Calculated properties

YGeS (space group #129) was studied in r2SCAN, where its bare conduction-electron plasma energy Ep equals 5.59 eV, its minimum Drude plasma frequency over polarization directions equals 1.17 eV, its lowest plasmon frequency equals 17.42 eV, its plasmonic quality factor −ε1/ε2 at 633 nm equals 0.59 and its opaque-surface solar absorptance α_sol equals 46 %.

Ba2Ag2Zn3 (space group C2/m) was studied in r2SCAN, where its bare conduction-electron plasma energy Ep equals 3.48 eV, its minimum Drude plasma frequency over polarization directions equals 2.32 eV, its lowest plasmon frequency equals 8.15 eV, its plasmonic quality factor −ε1/ε2 at 633 nm equals 0.69, its opaque-surface solar absorptance α_sol equals 37 % and its visible light transmittance of a 10 nm film equals 40 %.